Computed values

orthorhombic AlAu (space group No. 62) by r2SCAN meta-GGA → heat capacity at 50 K and constant volume 18.6 J/(mol K), heat capacity at 100 K and constant volume 31.8 J/(mol K), heat capacity at 200 K and constant volume 43.4 J/(mol K), heat capacity at 298 K and constant volume 46.6 J/(mol K), heat capacity at 600 K and constant volume 49.0 J/(mol K), heat capacity at 1000 K and constant volume 49.6 J/(mol K)
monoclinic HfCr2Li3S6 (space group No. 12) by r2SCAN meta-GGA → energy above the convex hull 33 meV/atom, cohesion energy 4.40 eV per atom, DOS at the Fermi level 0.42 per eV per atom, bare electronic specific heat coefficient γ 11.9 mJ/(mol K²), volumetric mass density 4.08 g/cm³, formation energy E_f calculated with spin–orbit coupling (SOC) -1.418 eV per atom
rhombohedral Ti6ZrGe4 (space group No. 166) by r2SCAN meta-GGA → energy above the convex hull 116 meV/atom, cohesion energy 5.14 eV per atom, DOS at the Fermi level 0.70 per eV per atom, bare electronic specific heat coefficient γ 18.1 mJ/(mol K²), volumetric mass density 6.07 g/cm³
rhombohedral CeRbS2 (space group No. 166) by r²SCAN+rVV10 → 50 K vibrational entropy 19.2 J/(mol K), 100 K vibrational entropy 55.2 J/(mol K), 200 K vibrational entropy 110.8 J/(mol K), 298 K vibrational entropy 147.6 J/(mol K), 600 K vibrational entropy 215.6 J/(mol K), 1000 K vibrational entropy 266.4 J/(mol K)
hexagonal Mn3Tl5Cl12 (space group No. 189) by r²SCAN+U+rVV10 → energy above the convex hull 48 meV/atom, DOS at the Fermi level 0.33 per eV per atom, bare electronic specific heat coefficient γ 15.8 mJ/(mol K²), volumetric mass density 5.08 g/cm³, formation energy E_f calculated with spin–orbit coupling (SOC) -1.289 eV per atom
tetragonal Pt4La2Ge3Si (space group No. 115) by r2SCAN meta-GGA → energy above the convex hull 15 meV/atom, cohesion energy 5.76 eV per atom, DOS at the Fermi level 0.52 per eV per atom, bare electronic specific heat coefficient γ 12.2 mJ/(mol K²), volumetric mass density 11.29 g/cm³, formation energy E_f calculated with spin–orbit coupling (SOC) -1.051 eV per atom
orthorhombic Cr2O9P2 (space group No. 62) by r²SCAN+U → energy above the convex hull 94 meV/atom, DOS at the Fermi level 0.14 per eV per atom, bare electronic specific heat coefficient γ 4.4 mJ/(mol K²), volumetric mass density 3.20 g/cm³
tetragonal PtRu4Nb3 (space group No. 139) by PBEsol+DMFT → electronic specific-heat coefficient γ 10.528 mJ/(mol K²)
trigonal AsP (space group No. 156) by r²SCAN+rVV10 → energy above the convex hull 66 meV/atom, cohesion energy 3.24 eV per atom, DOS at the Fermi level 0.07 per eV per atom, bare electronic specific heat coefficient γ 0.34 mJ/(mol K²), volumetric mass density 3.75 g/cm³
amorphous In16.1Ga14Zn12.3O57.5 by r²SCAN+rVV10 (remark: a learned potential made the glass) → S_vib(300 K) 2.62 k_B per atom, E_ZPE 62.9 meV/atom
BaAlGe3 (space group Fmm2) by r2SCAN meta-GGA → energy above the convex hull 103 meV/atom, cohesion energy 3.79 eV per atom, DOS at the Fermi level 0.31 per eV per atom, bare electronic specific heat coefficient γ 3.60 mJ/(mol K²), volumetric mass density 5.45 g/cm³
orthorhombic Pd3Hf2 (space group No. 63) by r2SCAN meta-GGA → energy above the convex hull 0.0 meV/atom, cohesion energy 5.78 eV per atom, DOS at the Fermi level 0.45 per eV per atom, bare electronic specific heat coefficient γ 5.30 mJ/(mol K²), volumetric mass density 12.92 g/cm³, formation energy E_f calculated with spin–orbit coupling (SOC) -0.776 eV per atom